First-principles data

Within GGA-PBEsol, Hf2ZrTiO8 (C2/m) (+1% biaxial strain in the (001) plane) is found to have a hole effective mass (harmonic mean over directions) of 2.147 mₑ, an energy difference ΔE with respect to the unstrained lattice of 2.036 meV per atom and an average in-plane stress (σxx + σyy)/2 (tensile > 0) of 2.967 GPa.